Computed values

## Ta2Ti2O9 on monolayer MoS2
r²SCAN results
remark: a learned potential made the glass; this method failed its lab check
insulator mass density ρ: 5.246 g/cc
ε∞ of the gate dielectric: 4.205